At the r2SCAN+rVV10 level, amorphous Ag21Te79 (remark: a learned potential made the glass) shows a specific mass of 6.54 g/cm³. According to r²SCAN, uranium osmium boride (U4Os7B6) (space group #229) has a volumetric mass density of 16.63 g/cm³, a decomposition energy (negative if stable) of 196 meV/atom, a cohesive energy of the solid of 7.04 eV per atom and a DOS(EF) of 0.36 per eV per atom. According to r2SCAN+rVV10, GeSb2Se5 (space group #166) has a volumetric mass density of 5.89 g/cm³, a decomposition energy (negative if stable) of 174 meV/atom, a cohesive energy of the solid of 3.01 eV per atom and a DOS(EF) of 0.18 per eV per atom. At the r²SCAN level, Ba2NiAl (space group R3m) shows a volumetric mass density of 4.036 g/cm³, a mean nearest-neighbor separation of 2.949 Å, a lattice constant a of 4.348 Å, a c of 27.17 Å and an average distance from the Ni site to its 3 nearest neighbors of 2.510 Å. According to r²SCAN, GaAl3As2Bi2 (space group #8) has a volumetric mass density of 5.479 g/cm³, a mean nearest-neighbor separation of 2.537 Å, a lattice constant a of 14.17 Å, a unit cell dimension b of 4.248 Å, a c of 7.349 Å and an angle β between the conventional lattice vectors a and c of 100.0 degrees. According to r²SCAN, Na2BaCuV2O8 (space group C2/c) has a volumetric mass density of 4.24 g/cm³, a decomposition energy (negative if stable) of 1 meV/atom and a cohesive energy of the solid of 5.30 eV per atom. According to r²SCAN, Mn2CoPd2 (space group I4/mmm) has a volumetric mass density of 9.18 g/cm³, a decomposition energy (negative if stable) of 165 meV/atom, a cohesive energy of the solid of 4.15 eV per atom and a DOS(EF) of 0.46 per eV per atom. According to r²SCAN, titanium tungsten boride (Ti3W4B8) (space group #71) has a volumetric mass density of 10.70 g/cm³, a decomposition energy (negative if stable) of 8 meV/atom, a cohesive energy of the solid of 7.13 eV per atom and a DOS(EF) of 0.21 per eV per atom. According to r²SCAN, double perovskite Cs2KAgF6 has a volumetric mass density of 4.48 g/cm³, a decomposition energy (negative if stable) of -39 meV/atom and a cohesive energy of the solid of 3.41 eV per atom. At the r2SCAN+rVV10 level, lead titanium oxide (Pb2TiO6) (space group #194) shows a volumetric mass density of 7.59 g/cm³, a decomposition energy (negative if stable) of 272 meV/atom and a cohesive energy of the solid of 4.68 eV per atom. At the r²SCAN level, PrH3 (space group C2/m) shows a volumetric mass density of 5.76 g/cm³. Experimentally, PrH3 (fcc, Fm-3m) has a density of 5.81 g/cm³. According to r²SCAN, LaInGa2O6 (space group Ibca) has a volumetric mass density of 6.40 g/cm³, a decomposition energy (negative if stable) of 46 meV/atom and a cohesive energy of the solid of 5.34 eV per atom. According to r²SCAN, barium lanthanum tin nitride (BaLaSn2N3) (space group #1) has a volumetric mass density of 5.23 g/cm³, a decomposition energy (negative if stable) of 66 meV/atom, a cohesive energy of the solid of 4.52 eV per atom and a DOS(EF) of 0.16 per eV per atom. According to r²SCAN, Bi4Mn3ScO12 (space group C2) has a volumetric mass density of 8.09 g/cm³, a decomposition energy (negative if stable) of 41 meV/atom and a cohesive energy of the solid of 4.73 eV per atom. According to r²SCAN, YAgO2 (space group P21/c) has a volumetric mass density of 6.55 g/cm³, a decomposition energy (negative if stable) of 78 meV/atom and a cohesive energy of the solid of 5.57 eV per atom. According to r²SCAN, inverse perovskite Ti3InN (NSP calculation) has a volumetric mass density of 6.19 g/cm³, a cohesive energy of the solid of 5.22 eV per atom and a DOS(EF) of 0.943 per eV per atom. Measurements on Ti3InN (cubic, Pm-3m) find a density of 6.15 g/cm³ (X-ray density).